First-principles data

AgCl4H2Rb (I222) by r2SCAN+rVV10 → magnitude of e²qQ/h at the Cl site 22.8 MHz, max. NQR freq. (Cl) 12.0 MHz
Pt2RbS3 (R-3m), 600 K by r²SCAN → κ_ph ∥ a 1.7 W m-1 K-1, lattice thermal conductivity along the b axis 1.7 W m-1 K-1, lattice thermal conductivity along the c axis 0.29 W m-1 K-1
Al2Se6Zn3 (R3) by r²SCAN → mass-specific isochoric heat capacity at 298 K 0.351 J g⁻¹ K⁻¹
AlTeY2 (Cmcm) by r2SCAN+rVV10 → density of states at the Fermi level with spin-orbit coupling 0.60 per eV per atom
C3H6CrN2O6 (P21/m), at 1 GPa by r2SCAN+rVV10 → wavenumber of the lowest-lying optical phonon at the Brillouin zone centre (negative if imaginary) 21.11 cm^-1
CaGaO(BO3) (Ccc2) by r²SCAN → electronic part of the relative permittivity (ε_el) 2.71, ionic permittivity 4.01, refr. index 1.65, n_max − n_min 0.061, optical reflectivity at photon energies below E_g 0.060, electronic part of the polarisability (α_el) 8.15 Å³ per formula unit
lithium metaborate (I-42d), F atom occupying an O lattice site (FO), growth conditions giving the lowest defect formation energy by r2SCAN with HSE06 band edges (remark: further charges may be stable) → E_f(q = +1, E_F = E_VBM) -2.91 eV, E_f(q = 0, E_F = E_VBM) 3.87 eV, E_f(q = -1, E_F = E_VBM) 10.47 eV
CsLi2(NH2)3 (Cmcm) by r2SCAN+rVV10 shifted to the HSE06 gap → long-wavelength index of refraction 1.66, electronic part of the relative permittivity (ε_el) 2.76, index of refraction at 589 nm 1.69, optical anisotropy Δn in the long-wavelength limit 0.052, birefringence at 589 nm 0.072, Abbe no. 32
La3MgPd12 (P4/mmm) by r²SCAN → imaginary part of the interband dielectric function at 3 eV 18, imaginary part of the interband dielectric function at 5 eV 10
GeS4Si (I-4) by r2SCAN shifted to the HSE06 gap → direct optical absorption onset E_onset at 1 μm⁻¹ 3.90 eV, calculated E_onset − E_g 0.32 eV, direct optical absorption onset E_onset at 10 μm⁻¹ 4.10 eV, coefficient of direct absorption for 589 nm light 0.00 per μm, ideal solar cell efficiency η (thickness L = 0.5 μm, direct absorption) 0.1 %
C2H14F4N2O2V (P-1) by HSE06 → calculated band gap 4.44 eV
Ni6TaV (Cmmm), +1% uniaxial deformation along [100] by PET-OMAD-S (machine-learned potential) (remark: without LO-TO splitting) → highest phonon wavenumber at q = 0 (without LO–TO splitting) 276 cm^-1
bixbyite In2O3 (Ia-3), Hf on In's site, site 24d at 0.28 0 0.25 by HSE06 (remark: further charges may be stable) → ε(+1/0) − E_v 2.57 eV, E_c − ε(+1/0) 0.03 eV
Cu2La2Rh (C2/m) by r²SCAN → imaginary part of the interband dielectric function at 0.5 eV 72, imaginary part of the interband dielectric function at 0.75 eV 44, imaginary part of the interband dielectric function at 1 eV 29, imaginary part of the interband dielectric function at 1.25 eV 25, imaginary part of the interband dielectric function at 1.5 eV 24, imaginary part of the interband dielectric function at 2 eV 18
Na2CaVO(PO4)2 (Pnma), at 300 K by r2SCAN+U → cubic-to-harmonic force ratio in percent at classical thermal displacements 15, 4ph percentage of the scattering rate of heat-carrying modes 11, percentage contribution of tunneling to thermal conductivity 28
FeN2Sr (Cmce), +0.75% equibiaxial strain in (100) by r²SCAN → electronic DOS in a window of about ±0.4 eV centered on the Fermi energy 0.606 states/eV per atom, energy relative to the unstrained structure 0.901 meV per atom, mean in-plane stress σ_∥ (positive = tensile) 1.581 GPa
AsBiCd2O6 (Cmc21), conduction electrons by r2SCAN+SOC → maximum PF/τ at 300 K 11 ×10¹⁰ W/(m K² s), maximum PF/τ at 600 K 21 ×10¹⁰ W/(m K² s), maximum PF/τ at 900 K 29 ×10¹⁰ W/(m K² s)
MoTa5 (P4/mmm) by LDA → mass density 16.50 g/cm^3, formation energy ΔE_cp relative to the most competing phases 7 meV per atom, N(E_F) 1.06 per eV per atom
Ir2O7Sr2 (Fd-3m) by r²SCAN → total magnetic moment per atom 0.09 Bohr magnetons per atom
Mg(NO3)2·2H2O (P21/c) by r2SCAN+rVV10 (remark: without LO-TO splitting) → highest phonon wavenumber at q = 0 (without LO–TO splitting) 3683 cm^-1
N8Si5Sr2 (Pmn21) by HSE06 → ΔE_f -1.27 eV per atom
Sr-åkermanite (strontium magnesium disilicate) (P-421m) by r²SCAN → ΔE_f -3.25 eV per atom [experimental value: formation enthalpy = -921.74 kcal/mol (298 K)]
Rh5GaAl2 (Pbam) by r²SCAN → reflectivity (450 nm) 60 %, reflectivity (550 nm) 59 %, reflectivity (633 nm) 58 %, reflectivity (650 nm) 59 %
Al4As3P (R3m) by r²SCAN (remark: without LO-TO splitting) → highest phonon wavenumber at q = 0 (without LO–TO splitting) 442 cm^-1
AgKPuS3 (P21/m) by HSE06 → calculated E_g^dir 1.05 eV
C15H18N2O2S (P-1), C vacancy, site 2i at 0.37 0.86 0.6, in equilibrium with the phases into which the crystal would decompose by r2SCAN+rVV10 with HSE06 band edges → defect formation energy E^f for a mid-gap Fermi level 0.22 eV
LiGa(SO4)2 (C2/m) by r2SCAN+SOC → valence-band spin splitting 0.00 meV, linear-in-k valence-band spin-splitting parameter 0.00 eV Å, conduction band spin-splitting energy 0.00 meV, CB spin-splitting coefficient α 0.00 eV Å
Ti5ZnIn4 (P4/mmm) by r²SCAN → small-sphere absorption in water over the 400–700 nm range 17 μm²/μm³, small-sphere absorption in water over the 700–1350 nm range 5.9 μm²/μm³
HfW2 on AlP(110) by r²SCAN → interfacial energy 0.81 J m⁻²
Li2Se3Si (Cmc21) by r²SCAN → average QTAIM charge of Li 0.89 e, average QTAIM charge of Si 2.23 e, average QTAIM charge of Se -1.34 e
AgBr(110)/Zn2SnO4(001) [spinel (100)] by r2SCAN+rVV10 → shortest interfacial contact distance 2.11 Å
Eu2In4NiRh (Amm2) by r²SCAN → Rh 4d orbital occupancy per atom 8.5, centre of gravity of the occupied Rh 4d states with respect to the Fermi energy -2.13 eV, In 5s orbital occupancy per atom 1.0, centre of gravity of the occupied In 5s states with respect to the Fermi energy -5.90 eV, In 5p orbital occupancy per atom 2.0, centre of gravity of the occupied In 5p states with respect to the Fermi energy -2.70 eV